Computed values

formula; symmetry; method; result
CsZn4(BO3)(PO4)2; P21/m; r2SCAN; "modulus of rigidity (G) 16.6 GPa; Young's modulus 44.8 GPa; transverse contraction ratio 0.35; density ρ 3.82 g/cm3; B 43.5 GPa; universal anisotropic index 4.3"
Mn3Sr5O12F; P63/m; r2SCAN+U; "modulus of rigidity (G) 35.2 GPa; Young's modulus 91.7 GPa; transverse contraction ratio 0.30; density ρ 4.26 g/cm3; B 77.3 GPa; universal anisotropic index 0.10"
Ta8Ru; I4/mmm; r2SCAN; "modulus of rigidity (G) 64.3 GPa; Young's modulus 175 GPa; transverse contraction ratio 0.36; density ρ 16.4 g/cm3; B 216 GPa; universal anisotropic index 0.06"
Hf3Se4; P63/m; r2SCAN; "modulus of rigidity (G) 39 GPa; Young's modulus 99 GPa"
LaGa3B4O12; R32; r2SCAN; "modulus of rigidity (G) 63.1 GPa; Young's modulus 170 GPa; transverse contraction ratio 0.35; density ρ 4.89 g/cm3; B 178 GPa; universal anisotropic index 0.69"
CuNi2Sc3; P4/mmm; r2SCAN; "modulus of rigidity (G) 44.4 GPa; Young's modulus 117 GPa; transverse contraction ratio 0.32; density ρ 5.45 g/cm3; B 109 GPa; universal anisotropic index 0.08"
Zr5GaSn3; P63/mcm; r2SCAN; "modulus of rigidity (G) 75 GPa; Young's modulus 186 GPa"
C22H42Si2; P-1; r2SCAN+rVV10; "modulus of rigidity (G) 5.4 GPa; Young's modulus 13.8 GPa; transverse contraction ratio 0.28; density ρ 1.09 g/cm3; B 9.5 GPa; universal anisotropic index 4.0"